{"formula": "zirconium titanium silicide ZrTiSi2", "sg": "#11", "xc": "DFT (r2SCAN)", "closest interatomic contact involving titanium [angstrom]": 2.607}
{"formula": "Fe4Zn5 intermetallic", "sg": "#139", "xc": "DFT (r2SCAN)", "bare plasma frequency ωpl [eV]": 6.35, "root-mean-square Fermi velocity [×10⁵ m/s]": 7.04, "ρ0 × λ [×10⁻¹⁶ Ω m²]": 10.4, "lowest free-carrier plasma energy [eV]": 6.25, "ωp,max [eV]": 6.53, "resistivity × MFP along the best axis [×10⁻¹⁶ Ω m²]": 7.94}
{"formula": "As1 Sn2 Te1", "sg": "#166", "case": "119Sn nuclear gamma resonance (NGR) spectrum", "xc": "r²SCAN+rVV10", "chemical isomer shift of tin relative to SnO2 or CaSnO3 [mm/s]": 2.94, "Sn quadrupole splitting [mm/s]": -0.11, "principal EFG component Vzz at the Sn site [×10²¹ V/m²]": 1.35, "EFG asymmetry parameter η at the Sn site": 0.00}
{"formula": "rubidium tantalum vanadium oxide RbTaV2O8", "sg": "#62", "xc": "r²SCAN shifted to the HSE06 gap", "optical absorption edge at 1 μm⁻¹ (direct transitions only) [eV]": 4.45, "calculated absorption onset relative to the band gap [eV]": 0.13, "optical absorption edge at 10 μm⁻¹ (direct transitions only) [eV]": 4.55, "589 nm absorption coefficient due to k-conserving transitions [per μm]": 0.00, "ideal PCE at 0.5 μm absorber thickness (direct transitions only) [%]": 0.0}
{"formula": "CsK4ReO6", "sg": "C2/m", "xc": "hybrid DFT (HSE06)", "calculated electronic band gap [eV]": 3.68}
{"formula": "La2YHfN4", "sg": "P2/m", "xc": "DFT (r2SCAN)", "modulus of elasticity in shear [GPa]": 107, "elastic modulus (E) [GPa]": 265, "Poisson's ratio (μ)": 0.24, "mass per unit volume [g/cm³]": 8.13, "bulk modulus (K) [GPa]": 170, "Ranganathan–Ostoja-Starzewski anisotropy index": 0.04}
{"formula": "magnesium cadmium selenide MgCdSe2", "sg": "#115", "case": "Se-on-Cd antisite (SeCd), in the growth limit that most favours this defect", "xc": "r²SCAN+rVV10 with HSE06 band edges", "defect formation energy at mid-gap [eV]": 1.69}
{"formula": "ZnThSe3", "sg": "Cmcm", "xc": "DFT (r2SCAN)", "volume [Å³ per atom]": 23.8}
{"formula": "gallium bismuth arsenide Ga2BiAs", "sg": "#115", "xc": "r²SCAN+rVV10", "volume [Å³ per atom]": 26.8}
{"formula": "Pt (111)/Sr-ended SrHfO3 (101) (orthorhombic perovskite structure) interface", "xc": "r²SCAN+rVV10", "remark": "this method failed a lab check: a work of adhesion's change between two substrates", "ideal work of separation [J m-2]": 1.23, "min(W_sep, 2γ_metal) [J m-2]": 1.23, "contact angle (CA) [deg]": 114}
{"formula": "strontium tin arsenide SrSn2As2", "sg": "#166", "xc": "HSE06 with spin–orbit coupling", "300 K thermoelectric power (TEP) without doping [μV/K]": -114, "600 K thermoelectric power (TEP) without doping [μV/K]": -100, "900 K thermoelectric power (TEP) without doping [μV/K]": -80}
{"formula": "rubidium thallium indium bromide RbTl2In3Br6", "sg": "#12", "xc": "r²SCAN+rVV10 shifted to the HSE06 gap", "long-wavelength refractive index": 2.19, "optical dielectric constant": 4.79, "n at 589 nm": 2.36, "optical birefringence (λ → ∞)": 0.005, "birefringence Δn at 589 nm": 0.016, "optical absorption edge at 1 μm⁻¹ (direct transitions only) [eV]": 2.57}
{"formula": "θ-alumina", "case": "neutral O vacancy (VO) (on the site with bonds of Al 1.80, Al 1.94, Al 2.00, Al 2.00 Å), net charge 0", "xc": "hybrid DFT (HSE06)", "remark": "this method missed its lab check", "formation energy referenced to half an isolated O2 molecule [eV]": 6.97}
{"formula": "Au1 P1 Sb2", "sg": "#25", "xc": "DFT (r2SCAN)", "hyperbolic spectral bandwidth Δ(ħω) [eV]": 0.00, "mean ε2 over 800–2500 nm (interband only, no Drude term)": 49}
{"formula": "F6 K2 Se1", "sg": "#164", "xc": "r²SCAN shifted to the HSE06 gap", "optical absorption edge at 1 μm⁻¹ (direct transitions only) [eV]": 5.73, "calculated absorption onset relative to the band gap [eV]": 0.48, "optical absorption edge at 10 μm⁻¹ (direct transitions only) [eV]": 5.74, "589 nm absorption coefficient due to k-conserving transitions [per μm]": 0.00, "ideal PCE at 0.5 μm absorber thickness (direct transitions only) [%]": 0.0}
{"formula": "nickel chromium telluride NiCrTe4", "sg": "#10", "xc": "r²SCAN+rVV10", "density of states at the Fermi level with spin-orbit coupling [per eV per atom]": 0.30}